DFT results

r²SCAN+rVV10 gives CuInSiSe4 (I-4) a hole mass (in the ab plane) of 0.95 m_e and a hole mass (along c) of 1.1 m_e.
r²SCAN gives the 193Ir Mössbauer spectrum of La2NiIrB2N2 (P-4m2) an isomer shift against Ir metal (Ir) of 1.05 mm/s.
r²SCAN gives Sr2YAsO6 (No. 148) a mean Bader basin volume (Sr) of 16.3 Å³, a mean Bader basin volume (Y) of 11.6 Å³, a mean Bader basin volume (As) of 5.8 Å³ and a mean Bader basin volume (O) of 13.2 Å³.
r²SCAN predicts that amorphous SiO2/largely crystalline HfO2 with an oxide layer of 50% C and 50% Ta (remark: a learned potential made the glass) has a threshold shift of -0.280 V and an added thickness of 3.643 Å.
r²SCAN predicts that Sc3Ti5N8 (No. 166) has a volume of 10.1 Å³ per atom.
r²SCAN gives NiIrB (No. 43) a states at Fermi level with spin-orbit coupling of 0.59 per eV per atom and a cohesive energy with spin-orbit coupling of 5.93 eV/atom.
r²SCAN+rVV10 gives Pnnm PtO2(010) on R-3 CaPdF6(12-32) a work of separation of 0.80 J/m², a shortest distance across of 1.94 Å and an interface dipole of 0.34 eV.
r²SCAN predicts that Gd2HfO5 (Cmcm) has a mean on site force constant (Gd) of 263 N/m, a mean on site force constant (Hf) of 354 N/m and a mean on site force constant (O) of 182 N/m.
r²SCAN gives InZrF5 (No. 15) an electrons per atom (filled shells, F 2p) of 5.5 and a band centre from the valence band top (filled shells, F 2p) of -4.65 eV.
r²SCAN predicts that BaTi2O5 (Pnma) has a mean on site force constant (Ba) of 101 N/m, a mean on site force constant (Ti) of 435 N/m and a mean on site force constant (O) of 206 N/m.
r²SCAN gives LiPN2 (No. 122) a gap slope with pressure of -8.3 meV/GPa, a theoretical gap slope with log volume of 1.21 eV, a theoretical least direct gap slope with log volume of 2.50 eV and a hydrostatic bulk modulus of 145 GPa.
PBE0 gives Li2ZrTeO6 (No. 146) an electronic permittivity of 3.73, a lowest optical vibration at Γ of 157 cm⁻¹ and a highest vibration at Γ, with the longitudinal shift of 854 cm⁻¹.